the interface between crystalline W3NbC4 and a-HfO2, with 2 interfacial O atoms per nm² was studied in r²SCAN with HSE06 band edges (remark: a learned potential made the glass; doubtful), where its p-type barrier height equals 3.081 eV. Within r²SCAN with HSE06 band edges, CdPt on amorphous HfO2 (remark: a learned potential made the glass; doubtful) is found to have a p-type barrier height of 3.647 eV. the interface between crystalline PtRe and a-Al2O3, with 7 interfacial O atoms per nm² was studied in r²SCAN with HSE06 band edges (remark: a learned potential made the glass; doubtful), where its p-type barrier height equals 2.133 eV. Within r²SCAN with HSE06 band edges, a Mg2Er contact on ZnO(000-1) (remark: this method failed its lab check; 4f levels left out) is found to have a p-type barrier height of 2.65 eV. amorphous Si0.6Ba0.4O1.6 on GaN was studied in r²SCAN with hybrid band edges (remark: a learned potential made the glass), where its VBO (GaN − Si0.6Ba0.4O1.6) equals 1.68 eV. a-Ga0.8Si0.2O1.37N0.15 on top of GaN was studied in r²SCAN with hybrid band edges (remark: a learned potential made the glass), where its VBO (GaN − Ga0.8Si0.2O1.37N0.15) equals 0.704 eV. the interface between crystalline NbTi and a-ZrO2, with 2 interfacial O atoms per nm² was studied in r²SCAN with HSE06 band edges (remark: a learned potential made the glass; doubtful), where its p-type barrier height equals 4.234 eV. Within r²SCAN with HSE06 band edges, the interface between MnPt and a-ZrO2 (remark: a learned potential made the glass; doubtful) is found to have a p-type barrier height of 3.33 eV.